Simulation summary

Within DFT (r2SCAN), W4ZrSc in F-43m, #216 ((111) biaxial strain, ε = -1.5%) is found to have a lowest zone-center optical phonon frequency (negative if imaginary) of 134.7 cm-1.

Within SevenNet-0 (machine-learned potential), NbAsP in C2/m, #12 (+1.2% shear deformation between [001] and [010]) is found to have a lowest zone-center optical phonon frequency (negative if imaginary) of 87.33 cm-1.

Within MACE-MPA-0 (machine-learned potential), Ge2C in I-4m2, #119 is found to have a lowest zone-center optical phonon frequency (negative if imaginary) of 88.98 cm-1.

CsAgTe in P-6m2 was studied in PET-OMAD-S (machine-learned potential), where its lowest zone-center optical phonon frequency (negative if imaginary) equals 55.82 cm-1.

Rb2SeCl4I2 in I4/m, #87 was studied in DFT-PBEsol, where its lowest zone-center optical phonon frequency (negative if imaginary) equals 13.74 cm-1, its one-third of the trace of the high-frequency dielectric tensor equals 4.787, its long-wavelength index of refraction (isotropic average) equals 2.188 and its birefringence n_∥ − n_⊥ relative to the optic axis equals 0.446.

Within DFT (r2SCAN), Al2GaN2P in Cm, #8 ((100) biaxial strain, ε = -1.2%) is found to have a lowest zone-center optical phonon frequency (negative if imaginary) of 169.3 cm-1.

Within PET-OMat-S (machine-learned potential), PbMgC2O6 in R-3 (on the lattice of BaMgC2O6) is found to have a lowest zone-center optical phonon frequency (negative if imaginary) of 68.40 cm-1.

ordered Ba0.25Sr0.75O in Pm-3m, #221 ((001) biaxial strain, ε = +1%) was studied in hybrid DFT (HSE06), where its lowest zone-center optical phonon frequency (negative if imaginary) equals 83.52 cm-1.

ordered In0.5Ga0.5As in P3m1, #156 (lattice fixed to that of InGaSb2) was studied in DFT-PBEsol, where its lowest zone-center optical phonon frequency (negative if imaginary) equals 53.41 cm-1.

Within hybrid DFT (HSE06), PbNi2Ti in Fm-3m, #225 is found to have a lowest zone-center optical phonon frequency (negative if imaginary) of 127.2 cm-1.

Within BEEF-vdW, GaAl4Pt in P4/mmm, #123 is found to have a lowest zone-center optical phonon frequency (negative if imaginary) of 95.08 cm-1.

Te4Sb3AsI4 in Cm was studied in DFT (LDA), where its lowest zone-center optical phonon frequency (negative if imaginary) equals 41.42 cm-1.

Within DFT-PBEsol, MgCo2Cd in P4/mmm (remark: not the ground state) is found to have a lowest zone-center optical phonon frequency (negative if imaginary) of -31.34 cm-1.

LaInSi2 in P-3m1 (-1.5% biaxial strain in the (11-20) plane) was studied in PET-OMAD-S (machine-learned potential), where its lowest zone-center optical phonon frequency (negative if imaginary) equals 55.38 cm-1.

GaAu2BaGe in I-4m2, #119 was studied in DFT-PBEsol, where its lowest zone-center optical phonon frequency (negative if imaginary) equals 57.08 cm-1.

Within optB88-vdW, IrCu3 in I4/mmm, #139 is found to have a lowest zone-center optical phonon frequency (negative if imaginary) of 132.4 cm-1.

ordered InP0.5As0.5 in P3m1, #156 (under biaxial strain of +2.4% in the (0001) plane, other dimensions fixed) was studied in DFT (r2SCAN), where its lowest zone-center optical phonon frequency (negative if imaginary) equals 40.00 cm-1.

TiAs in P-6m2, #187 (under biaxial strain of -3% in the (0001) plane, other dimensions fixed) was studied in hybrid DFT (HSE06), where its lowest zone-center optical phonon frequency (negative if imaginary) equals 277.8 cm-1.

NaO3 in P2_1, #4 (under an applied pressure of 10 GPa) was studied in hybrid DFT (HSE06) (remark: doubtful: the cells may differ in a second way, such as a distortion that only some of them made, so their differences needn't come from the stated change), where its lowest zone-center optical phonon frequency (negative if imaginary) equals 111.4 cm-1.

Ag3Pt2 in Immm, #71 was studied in DFT (r2SCAN), where its lowest zone-center optical phonon frequency (negative if imaginary) equals 49.21 cm-1.

Within DFT-PBEsol, CuCo3 in P4/mmm, #123 is found to have a lowest zone-center optical phonon frequency (negative if imaginary) of 147.4 cm-1.

Within DFT-PBEsol, K2AgNbO4 in I-4 (on the lattice of K2NaNbO4) is found to have a lowest zone-center optical phonon frequency (negative if imaginary) of 58.86 cm-1, a one-third of the trace of the high-frequency dielectric tensor of 3.295, a long-wavelength index of refraction (isotropic average) of 1.815 and a birefringence n_∥ − n_⊥ relative to the optic axis of 0.024.

TaNb2VN4 in Pmm2 was studied in DFT (r2SCAN), where its lowest zone-center optical phonon frequency (negative if imaginary) equals 181.6 cm-1.

WO3 in Pm-3m, #221 (+4.5% shear deformation between [001] and [110]) was studied in hybrid DFT (HSE06), where its lowest zone-center optical phonon frequency (negative if imaginary) equals -346.3 cm-1.